Compound, Symmetry, System, Theory, Remark, Result
La3IrPt2Ga3, P-62m, -, DFT-r2SCAN, -, bulk modulus 97 GPa
scandium aluminum oxide Sc₃Al₅O₁₂, #230, -, "a learned potential, harmonic, on a structure that the potential relaxed and DFT didn't", -, "lowest optical phonon at Γ (negative if imaginary) by a learned potential 142 cm⁻¹; highest phonon at Γ without the LO shift by a learned potential 941 cm⁻¹; lowest phonon among the waves that double the cell (negative if imaginary) by a learned potential 138 cm⁻¹; most imaginary phonon (negative, or 0 if there is none) by a learned potential 0 cm⁻¹; top of the phonon spectrum by a learned potential 941 cm⁻¹; mean phonon frequency by a learned potential 461 cm⁻¹"
MnZr4(PO4)6, R-3, -, r2SCAN+U and HSE06, -, static permittivity 9
intermetallic SrAg₃Sn, #8, -, DFT-r2SCAN, -, colour CIELAB (L*) 84; colour CIELAB (a*) -2; colour CIELAB (b*) 3; colour CIELAB (C*) 4
ordered In₀.₂Ga₀.₈P₀.₂Sb₀.₈, #82, -, DFT-PBEsol, -, volume 28 Å³ per atom
calcium rhodium oxide Ca₂RhO₄, #142, -, DFT-r2SCAN, -, nearest neighbours (Rh–O) 1.94 Å; nearest neighbours (Ca–O) 2.27 Å
BaSc₂Si₃O₁₀, #11, "Al at the Si position, at (0.43, 0.25, 0.01) on a 2e lattice site", r2SCAN with HSE06 band edges, further charges may be stable, emission width at 300 K (electron capture at charge 0) 0.75 eV
InSb(110) (F-43m)/BAs(110) (F-43m) heterojunction, -, -, r2SCAN+rVV10 with HSE06 band edges, -, valence offset (film less substrate) 0.08 eV; conduction offset (film less substrate) -1.59 eV
LaCu2O4, I41/a, -, DFT-r2SCAN, -, net moment 0.1 μB per atom
niobium palladium silicide Nb₅Pd₄Si₄, #87, -, DFT-r2SCAN, -, states at the Fermi level 0.68 per eV per atom
GaPO₂S₂, #5, -, DFT-r2SCAN, -, largest shear thickness coupling k2 2.2 %; largest clamped film e31f 0.30 C/m²; largest harvesting figure 1.5 GPa
Na₂UGeSe₄, #10, -, r2SCAN+rVV10, -, hole mass (along b) 0.52 m_e
Hf4C2SbP, P-6m2, -, DFT-r2SCAN, -, mean Bader basin volume (Hf) 12.8 Å³; mean Bader basin volume (C) 14.8 Å³; mean Bader basin volume (Sb) 27.7 Å³; mean Bader basin volume (P) 21.2 Å³
Cu₄OI₂, #5, -, r2SCAN+rVV10, -, volume 21 Å³ per atom
Ag2Au3S3, C2, -, r2SCAN+rVV10, -, colour CIELAB (L*) 58; colour CIELAB (a*) 1; colour CIELAB (b*) -9; colour CIELAB (C*) 9
"a-Sn–In–Ga–Zn–O (20.8 at.% Sn, 7.3 at.% In, 5.1 at.% Ga, 3.3 at.% Zn and 63.5 at.% O)", -, -, r2SCAN+rVV10, a learned potential made the glass, Cahill-Pohl minimum thermal conductivity at 300 K 0.98 W/(m K); Cahill-Pohl minimum thermal conductivity at high temperature 1.1 W/(m K); longitudinal speed of sound 5.27 km/s; transverse speed of sound 2.72 km/s